Computed values

Q: What does DFT-r2SCAN give for HfTi2Ga4 (space group I4/mmm)?
A: The total magnetic moment per atom is 0.00 μB per atom.

Q: What does r2SCAN+rVV10 give for zinc telluride?
A: The total magnetic moment per atom is 0.00 μB per atom.

Task: estimate the r2SCAN+rVV10 result for monoclinic CsICl4 (space group C2/c, no. 15).
Answer: total magnetic moment per atom 0.00 μB per atom

Q: What does DFT-PBE give for monoclinic Cs4PbSe3 (space group Cm, no. 8)?
A: The total magnetic moment per atom is 0.00 μB per atom.

Task: estimate the r2SCAN+rVV10 result for trigonal Mo4O9 (space group P3m1, no. 156).
Answer: total magnetic moment per atom 0.00 μB per atom

Q: What does DFT (LDA) give for orthorhombic Sm2Bi4O9 (space group Ibam, no. 72) (remark: 4f moments left out)?
A: The total magnetic moment per atom is 0.00 μB per atom.

Q: What does DFT-r2SCAN give for tetragonal BeAl2S4 (space group I-42m, no. 121)?
A: The total magnetic moment per atom is 0.00 μB per atom.

Q: What does rev-vdW-DF2 give for monoclinic ZrS2I2 (space group C2/m, no. 12)?
A: The total magnetic moment per atom is 0.00 μB per atom.

Task: estimate the r2SCAN+U result for cubic TlMo2F7 (space group Fm-3m, no. 225).
Answer: total magnetic moment per atom 0.00 μB per atom

Q: What does DFT-r2SCAN give for hexagonal LiMn4GaSe6 (space group P63, no. 173)?
A: The total magnetic moment per atom is 0.00 μB per atom.

Q: What does r2SCAN+rVV10 give for triclinic MgNi(OH)6 (space group P1, no. 1)?
A: The total magnetic moment per atom is 0.00 μB per atom.

Q: What does DFT-r2SCAN give for cubic Mg3GaN (space group Pm-3m, no. 221)?
A: The total magnetic moment per atom is 0.00 μB per atom.